First-principles data

La2MoO6 in I-42m, #121 was studied in PBEsol, where its conventional cell volume (Z = 2) equals 291.6 Å³ and its volume per atom equals 16.20 Å³.
Within r2SCAN, V2ReSi6 in C222, #21 is found to have a volume of the unit cell (18 atoms) of 225.9 Å³.
TiIrO3 in R3c was studied in PBEsol, where its volume of the unit cell (hexagonal axes) equals 316.6 Å³ and its number of atoms in the cell equals 30.
AuCdGa4 in Pmn21, #31 was studied in PBEsol, where its volume of the unit cell (12 atoms) equals 230.3 Å³ and its volume per atom equals 19.19 Å³.
Ni3Fe2Co2 in Imm2, #44 was studied in PBEsol, where its unit-cell volume (14 atoms) equals 148.6 Å³ and its volume per atom equals 10.61 Å³.
TaB4 (tantalum tetraboride) in P63/mmc, #194 was studied in LDA, where its cell volume V equals 84.23 Å³ and its number of formula units Z equals 2.
Sr4IrGe in C2/c, #15 was studied in r2SCAN, where its unit cell volume equals 806.6 Å³ and its number of formula units Z equals 4.
Within rev-vdW-DF2, PdThTe2 in P3m1 is found to have a unit cell volume of 128.5 Å³ and a number of atoms in the cell of 4.